First-principles data

effective-mass theory with HSE06 parameters and dopant level gives silicon containing 1×10¹³ gallium atoms/cm³ and strained by +0.45% a binding energy of 44.1 meV.
effective-mass theory with HSE06 parameters and dopant level gives Al-doped Si (1×10¹⁵ cm⁻³) at +0.33% strain a binding energy of 43.7 meV and a rms radius of 2.50 nm.
VASP (r²SCAN) predicts that Ge-doped GaAs (1.8×10¹⁴ cm⁻³) under +0.3% strain has a binding energy of 28.2 meV, a rms radius of 3.53 nm and a freeze-out temperature of 48.3 K.
VASP (r²SCAN) gives Be-doped GaP (1×10¹³ cm⁻³) under +0.6% strain a binding energy of 44.9 meV and a rms radius of 2.48 nm.